[DFT-r2SCAN] orthorhombic La11Zn4In9 (space group Cmmm, #65): average volume of lanthanum atoms by Bader partitioning = 25.9 Å^3, average volume of zinc atoms by Bader partitioning = 23.7 Å^3, average volume of indium atoms by Bader partitioning = 34.0 Å^3
[r2SCAN+U+rVV10] monoclinic MnIn2Br6Cl2 (space group C2/m, #12): E_hull = 92 meV per atom, crystal density = 4.00 g/cm3
[DD-RSH-CAM with spin-orbit coupling] monoclinic SrHfV2WO11 (space group Cc, #9): theoretical lowest direct band-to-band transition energy minus band gap in DD-RSH-CAM = 0.00 eV
[PET-OMat-S (machine-learned potential)] tetragonal IrCu (space group I4_1/amd, #141): frequency of the lowest Γ-point optical mode (negative values denote imaginary frequencies) = 120.3 cm^-1
[r2SCAN+U] monoclinic MgCrP4O12 (space group C2/c, #15): elastic stiffness constant C11 = 83.3 GPa, elastic stiffness constant C12 = 39.8 GPa, elastic stiffness constant C13 = 44.5 GPa, elastic stiffness constant C22 = 149 GPa, elastic stiffness constant C23 = 61.5 GPa, elastic stiffness constant C33 = 108 GPa
[DFT-r2SCAN] orthorhombic CaNi4Ir (space group Cmmm, #65): m(Ca) = -0.04 μB, m(Ir) = 0.37 μB
[DFT-HSE06] diamond-cubic germanium, antimony–antimony complex (SbGe–SbGe): binding energy E_b (p-type limit, E_F = E_v, isolated defects minus complex) = -0.43 eV, binding energy E_b (E_F = E_v + E_g/2, isolated defects minus complex) = -0.43 eV, binding energy E_b (n-type limit, E_F = E_c, isolated defects minus complex) = -0.21 eV, binding energy E_b (neutral pair from neutral constituents, isolated defects minus complex) = -0.21 eV
[r2SCAN+rVV10] monoclinic C5H10N2O5 (space group C2/c, #15): enthalpy of formation = -0.68 eV per atom
[DFT-r2SCAN] orthorhombic Sr3Au11 (space group Immm, #71): strontium 4d density of states at the Fermi energy per eV per strontium atom = 0.24, gold 5d density of states at the Fermi energy per eV per gold atom = 0.058
[r2SCAN+U] triclinic Li2FeWO6 (space group P1, #1): E_hull = 110 meV per atom, crystal density = 5.94 g/cm3
[DFT-r2SCAN] Ba2InSn6 (space group P-3m1): Sn 5s orbital occupancy per atom = 1.6, DOS-weighted average of E − E_F over occupied Sn 5s states = -7.17 eV, Sn 5p orbital occupancy per atom = 2.8, DOS-weighted average of E − E_F over occupied Sn 5p states = -2.85 eV
[DFT-r2SCAN] LaSb2O6 (space group P-31m): free-carrier plasma frequency = 1.92 eV, root-mean-square Fermi velocity = 2.92 ×10⁵ m/s, interconnect figure of merit ρλ = 40.3 ×10⁻¹⁶ Ω m², lowest plasma frequency ω_p = 0.18 eV, max. plasma freq. = 2.34 eV, electrical resistivity times electron mean free path (ρ·λ) for transport along the best axis = 27.0 ×10⁻¹⁶ Ω m²